{"formula": "K2La2O(BO3)2", "sg": "P21/c", "xc": "r²SCAN with the gap of HSE06, with independent particles", "largest principal refractive index in the long-wavelength limit": 1.78, "single-oscillator energy E0 [eV]": 11.2}